Crystal; Symmetry; Case; Functional; Core-electron binding energy (CEBE) measured from the Fermi level [eV]; Core-level shift (CLS) [eV]; Core-level shift in the initial-state approximation [eV]; Final-state relaxation component of ΔBE [eV]
Ti2GaC MAX phase; -; Ti 2p, reference: titanium, in space group 194; r2SCAN meta-GGA; 453.85; 0.05; -0.19; 0.24
D019 WCo3; -; W 4f, reference: tungsten, in space group 229; r2SCAN meta-GGA; 31.36; -0.04; 0.09; -0.13
Mo2CoB2; Immm; Co 2p, reference: CoTe2, in space group 164; r2SCAN meta-GGA; 778.42; 0.36; 0.58; -0.22